{"compound": "Ag₃TeS", "space_group": "R3̄, no. 148", "method": "DFT (r2SCAN)", "L*": 63, "CIELAB a*": -2, "colour coordinate b*": -6, "C*": 6}
{"compound": "Ti₂Zn₃Ga₃", "space_group": "Pmmm, no. 47", "method": "DFT (r2SCAN)", "L*": 77, "CIELAB a*": -3, "colour coordinate b*": 2, "C*": 3}
{"compound": "Mg2Rh5GeP2", "space_group": "P4/mbm", "method": "DFT (r2SCAN)", "L*": 76, "CIELAB a*": 2, "colour coordinate b*": 3, "C*": 3}
{"compound": "Sr₃Al₁₁", "space_group": "Immm, no. 71", "method": "DFT (r2SCAN)", "L*": 84, "CIELAB a*": 0.00, "colour coordinate b*": -2, "C*": 2}
{"compound": "Mg₅Sn₂Si₂", "space_group": "Cmce, no. 64", "method": "DFT (r2SCAN)", "L*": 83, "CIELAB a*": 2, "colour coordinate b*": -2, "C*": 3}
{"compound": "CaGaSi", "space_group": "I4₁md, no. 109", "method": "DFT (r2SCAN)", "L*": 69, "CIELAB a*": -2, "colour coordinate b*": -1, "C*": 2}
{"compound": "TiPd₄Sn", "space_group": "C2/m, no. 12", "method": "DFT (r2SCAN)", "L*": 79, "CIELAB a*": 2, "colour coordinate b*": -5, "C*": 5}
{"compound": "Pd₂PtSn₂", "space_group": "Cmc2₁, no. 36", "method": "DFT (r2SCAN)", "L*": 80, "CIELAB a*": -2, "colour coordinate b*": 4, "C*": 5}
{"compound": "Y₈As₃PSe₃", "space_group": "R3̄m, no. 166", "method": "r2SCAN+rVV10", "L*": 51, "CIELAB a*": 3, "colour coordinate b*": -13, "C*": 13}
{"compound": "TbCo₄B", "space_group": "P6/mmm, no. 191", "method": "DFT (r2SCAN)", "L*": 81, "CIELAB a*": 1, "colour coordinate b*": 4, "C*": 4}
{"compound": "W₃Rh₅", "space_group": "Cmmm, no. 65", "method": "DFT (r2SCAN)", "L*": 85, "CIELAB a*": 0.00, "colour coordinate b*": 2, "C*": 2}
{"compound": "Hf2Pt9Cu", "space_group": "P4/mmm", "method": "DFT (r2SCAN)", "L*": 83, "CIELAB a*": -2, "colour coordinate b*": 1, "C*": 2}
{"compound": "Zr₅Ga₂C₃", "space_group": "R3̄m, no. 166", "method": "DFT (r2SCAN)", "L*": 74, "CIELAB a*": 2, "colour coordinate b*": 2, "C*": 3}
{"compound": "Ag2CuSbSe4", "space_group": "I-42m", "method": "r2SCAN+rVV10", "L*": 57, "CIELAB a*": -1, "colour coordinate b*": -11, "C*": 11}
{"compound": "Y₈Sb₃AsTe₄", "space_group": "R3̄m, no. 166", "method": "r2SCAN+rVV10", "L*": 60, "CIELAB a*": -3, "colour coordinate b*": -6, "C*": 7}